formula & space group & case & theory & remark & result \\
\hline
dicobalt boride & I4/mcm & Na-on-Co substitution, 1/16 substitution & r²SCAN+rVV10 & - & D(E) averaged from about 0.4 eV below to about 0.4 eV above E$_{F}$ 0.674 states/eV per atom; spin polarization near the Fermi level -61.52 %; total magnetic moment per cell 19.3 Bohr magnetons; maximum spin magnetic moment on a single atom 1.528 Bohr magnetons \\
MgGa$_{5}$ & C2/m & - & r²SCAN+rVV10 & - & D(E) averaged from about 0.4 eV below to about 0.4 eV above E$_{F}$ 0.343 states/eV per atom \\
SnPtS$_{2}$Te$_{2}$ & Imm2 & P-on-Te substitution (next to 2 Pt and 1 Sn), 1/8 substitution & PBEsol & - & D(E) averaged from about 0.4 eV below to about 0.4 eV above E$_{F}$ 0.258 states/eV per atom \\
Ga$_{2}$AlN$_{2}$P & P6$_{3}$mc & - & LDA & - & D(E) averaged from about 0.4 eV below to about 0.4 eV above E$_{F}$ 0.066 states/eV per atom \\
TaCoNiSi$_{3}$ & R3m & Mn-on-Co substitution, 1/4 substitution & HSE06 & - & D(E) averaged from about 0.4 eV below to about 0.4 eV above E$_{F}$ 0.177 states/eV per atom \\
Co$_{4}$Au & I4/m & moments aligned ferromagnetically & LDA & - & D(E) averaged from about 0.4 eV below to about 0.4 eV above E$_{F}$ 1.056 states/eV per atom; spin polarization near the Fermi level -62.10 %; maximum spin magnetic moment on a single atom 1.597 Bohr magnetons \\
LiRuNiGa & F-43m & - & SCAN & - & D(E) averaged from about 0.4 eV below to about 0.4 eV above E$_{F}$ 0.775 states/eV per atom \\
Sc2CrC2 & C2/m & Mn substituting for Cr, 1 in 6 & r2SCAN & - & D(E) averaged from about 0.4 eV below to about 0.4 eV above E$_{F}$ 0.561 states/eV per atom \\
Cd$_{5}$Se$_{4}$Te & I4/m & - & optB88-vdW & - & D(E) averaged from about 0.4 eV below to about 0.4 eV above E$_{F}$ 0.399 states/eV per atom \\
Ba5Ge2Bi & I4/mcm & neutral Ba vacancy (14-fold site), 32-atom cell & PBEsol & - & D(E) averaged from about 0.4 eV below to about 0.4 eV above E$_{F}$ 0.589 states/eV per atom \\
keithconnite (Pd$_{20}$Te$_{7}$) & - & Al-on-Pd substitution (site 1 of 4), 1/20 substitution & r²SCAN+SOC & - & D(E) averaged from about 0.4 eV below to about 0.4 eV above E$_{F}$ 0.415 states/eV per atom \\
In3Sn2PbSb3 & R3 & - & AM05 & - & D(E) averaged from about 0.4 eV below to about 0.4 eV above E$_{F}$ 0.393 states/eV per atom; frequency of the highest optical mode at Γ in the computed cell 132.2 cm^-1; ΔE$_{mix}$ vs. P3m1 InSnSb and P3m1 InPbSb 2.760 meV atom⁻¹ \\
VIn3O6 & R3 & no spin & LDA & doubtful: the average over energy may be far from the value at the Fermi level itself, and can even change the other way & D(E) averaged from about 0.4 eV below to about 0.4 eV above E$_{F}$ 0.563 states/eV per atom \\
YCu$_{2}$Ga$_{2}$ & I4/mmm & Sc-on-Y substitution, 1/5 substitution & BEEF-vdW & - & D(E) averaged from about 0.4 eV below to about 0.4 eV above E$_{F}$ 0.499 states/eV per atom \\
WAlO$_{4}$ & Pmmm & - & optPBE-vdW & - & D(E) averaged from about 0.4 eV below to about 0.4 eV above E$_{F}$ 0.207 states/eV per atom \\
Sn$_{9}$Si$_{7}$ & P3m1 & at p = 4 GPa & HSE06 & - & D(E) averaged from about 0.4 eV below to about 0.4 eV above E$_{F}$ 0.105 states/eV per atom \\
Ni$_{2}$AuAgSn$_{4}$ & C2/m & neutral Au-on-Ni antisite defect, 32 atoms/cell & HISS & - & D(E) averaged from about 0.4 eV below to about 0.4 eV above E$_{F}$ 0.285 states/eV per atom \\
Hf$_{3}$Co$_{2}$Ti$_{2}$Si$_{5}$ & Pmm2 & - & PBEsol & - & D(E) averaged from about 0.4 eV below to about 0.4 eV above E$_{F}$ 0.727 states/eV per atom \\
Hf$_{2}$MoSiC$_{4}$ & P3m1 & ordered P3m1 structure with 40% unlike-atom pairs & SOGGA11 & - & D(E) averaged from about 0.4 eV below to about 0.4 eV above E$_{F}$ 0.298 states/eV per atom \\
LiScPdGe & P-43m & ε$_{biax}$ = -1.5% in the (111) plane & PBEsol & - & D(E) averaged from about 0.4 eV below to about 0.4 eV above E$_{F}$ 0.457 states/eV per atom; E$_{strain}$ 3.806 meV atom⁻¹; average in-plane stress (tensile positive) -2.578 GPa \\
ZrNi$_{2}$Si$_{2}$ & I4/mmm & Ru-on-Si substitution, 1/10 substitution & HISS & - & D(E) averaged from about 0.4 eV below to about 0.4 eV above E$_{F}$ 0.360 states/eV per atom \\
ScRhGaAl$_{4}$ & P4/mmm & neutral Ga self-interstitial, 28 atoms/cell & r²SCAN+SOC & doubtful: a label or description may not fit the structure that was computed & D(E) averaged from about 0.4 eV below to about 0.4 eV above E$_{F}$ 0.338 states/eV per atom \\
HfTi$_{3}$C$_{2}$N$_{2}$ & C2/m & - & HSE06 & - & D(E) averaged from about 0.4 eV below to about 0.4 eV above E$_{F}$ 0.270 states/eV per atom \\
Ba$_{2}$Co$_{3}$P$_{3}$ & Immm & - & r2SCAN & - & D(E) averaged from about 0.4 eV below to about 0.4 eV above E$_{F}$ 0.495 states/eV per atom; spin polarization near the Fermi level -29.90 %; maximum spin magnetic moment on a single atom 1.673 Bohr magnetons \\
Cr3Si-type Mo$_{3}$Al & - & - & HSE06 & - & D(E) averaged from about 0.4 eV below to about 0.4 eV above E$_{F}$ 0.367 states/eV per atom \\
Y$_{3}$Ag$_{2}$Al & P-3m1 & neutral Ag vacancy, 36 atoms/cell & HSE06 & - & D(E) averaged from about 0.4 eV below to about 0.4 eV above E$_{F}$ 0.584 states/eV per atom \\
Pd$_{3}$Ni$_{3}$GeSi$_{2}$ & P-62m & - & HSE06 & - & D(E) averaged from about 0.4 eV below to about 0.4 eV above E$_{F}$ 0.199 states/eV per atom \\
IST & P-3m1 & - & LDA & - & D(E) averaged from about 0.4 eV below to about 0.4 eV above E$_{F}$ 0.371 states/eV per atom \\
Zr2InGa & Cmmm & - & PBEsol & - & D(E) averaged from about 0.4 eV below to about 0.4 eV above E$_{F}$ 0.661 states/eV per atom; frequency of the highest optical mode at Γ in the computed cell 240.2 cm^-1 \\
L12 TiRh$_{3}$ & - & - & HSE12s & - & D(E) averaged from about 0.4 eV below to about 0.4 eV above E$_{F}$ 0.579 states/eV per atom \\
Fe$_{3}$Ge & Pm-3m & As-on-Ge substitution, 1/8 substitution & r²SCAN+rVV10 & - & D(E) averaged from about 0.4 eV below to about 0.4 eV above E$_{F}$ 0.448 states/eV per atom; spin polarization near the Fermi level -6.91 %; maximum spin magnetic moment on a single atom 2.752 Bohr magnetons \\
Y$_{6}$C$_{2}$N & C2/m & - & optPBE-vdW & - & D(E) averaged from about 0.4 eV below to about 0.4 eV above E$_{F}$ 0.800 states/eV per atom \\